{"formula": "RhNi3Al4", "sg": "Im-3m", "xc": "DFT-PBEsol", "unit-cell volume (16 atoms) [Å³]": 195.0, "volume per atom [Å³]": 12.18}
{"formula": "Mg2H2O3", "sg": "P-3m1", "xc": "r²SCAN+D3(BJ)", "unit-cell volume (Z = 1) [Å³]": 57.54}
{"formula": "YReFe4", "sg": "F-43m", "xc": "BEEF-vdW", "unit-cell volume (24 atoms) [Å³]": 343.8, "volume per atom [Å³]": 14.33}
{"formula": "CaYPt2Ga4", "sg": "Amm2", "xc": "DFT-r2SCAN", "unit-cell volume [Å³]": 297.1, "number of atoms in the cell": 16}